Computed values

r²SCAN+D3(BJ)-ATM run on Sr2YSbO6 (R-3) finished: cell volume V (hexagonal axes) = 420.1 Å³, number of formula units Z = 3, volume per atom = 14.00 Å³
r²SCAN+rVV10 run on BaRhBi (P213) finished: unit cell volume = 366.8 Å³, number of atoms in the cell = 12
r²SCAN+rVV10 run on syngenite K2Ca(SO4)2·H2O finished: unit cell volume (32 atoms) = 409.0 Å³
DFT (r2SCAN) run on Ni2Ga2O5 (C2/m) finished: unit cell volume = 356.8 Å³, number of atoms in the cell = 36, volume per atom = 9.910 Å³
r²SCAN+D3(BJ) run on ZrNBr (R-3m) finished: unit-cell volume (hexagonal axes) = 336.2 Å³, number of formula units Z = 6, volume per atom = 18.68 Å³
DFT (r2SCAN) run on Lu4TiN5 (I4/m) finished: conventional cell volume (Z = 2) = 248.0 Å³
DFT (r2SCAN) run on La3Pt4Al2 (C2/m) finished: cell volume = 401.8 Å³, number of atoms in the cell = 18
DFT-PBEsol run on Fe7Si2O12 (C2/c) finished: volume of the conventional unit cell (84 atoms) = 841.7 Å³, volume per atom = 10.02 Å³